Within r²SCAN, Mn2NiSi in I-4m2 is found to have an interband ε2 (0.5 eV) of 31, an interband ε2 (0.75 eV) of 31, an interband ε2 (1 eV) of 31, an interband ε2 (1.25 eV) of 30, an interband ε2 (1.5 eV) of 26 and an interband ε2 (2 eV) of 21.
Within r²SCAN, V₄Sn₂CN in P3̄m1 is found to have an interband ε2 (0.5 eV) of 83, an interband ε2 (0.75 eV) of 41, an interband ε2 (1 eV) of 34, an interband ε2 (1.25 eV) of 31, an interband ε2 (1.5 eV) of 25 and an interband ε2 (2 eV) of 18.
Within r²SCAN, DyAuGe in P63mc is found to have an interband ε2 (0.5 eV) of 14, an interband ε2 (0.75 eV) of 13, an interband ε2 (1 eV) of 11, an interband ε2 (1.25 eV) of 13, an interband ε2 (1.5 eV) of 17 and an interband ε2 (2 eV) of 37.
Y2MgSn2 in P4/mbm was studied in r²SCAN, where its interband ε2 (0.5 eV) equals 26, its interband ε2 (0.75 eV) equals 25, its interband ε2 (1 eV) equals 18, its interband ε2 (1.25 eV) equals 15, its interband ε2 (1.5 eV) equals 15 and its interband ε2 (2 eV) equals 22.
Within r²SCAN, Sc₄RhGa₃ in P4/mmm is found to have an interband ε2 (0.5 eV) of 18, an interband ε2 (0.75 eV) of 21, an interband ε2 (1 eV) of 31, an interband ε2 (1.25 eV) of 41, an interband ε2 (1.5 eV) of 35 and an interband ε2 (2 eV) of 22.
Within r²SCAN, LaAlGe in P63/mmc is found to have an interband ε2 (0.5 eV) of 58, an interband ε2 (0.75 eV) of 41, an interband ε2 (1 eV) of 36, an interband ε2 (1.25 eV) of 26, an interband ε2 (1.5 eV) of 31 and an interband ε2 (2 eV) of 12.
Within r²SCAN, WRhPt3 in C2/c is found to have an interband ε2 (3 eV) of 24 and an interband ε2 (5 eV) of 7.9.
Within r²SCAN, TiNi₆In in P4/mmm is found to have an interband ε2 (3 eV) of 14 and an interband ε2 (5 eV) of 6.4.